First-principles data

compound	space group	functional	net magnetization [μB per atom]
Li$_2$HgZnF$_8$	C2/m, #12	r2SCAN	0.1